crystal & system & theory & metastable (−1/−2) double acceptor level above the valence band [eV] & metastable (−1/−2) double acceptor level below the conduction band [eV] \\
\hline
cubic Y2O3 & complex of Ge on the Y site and N on the O site & HSE & 3.64 & 2.02 \\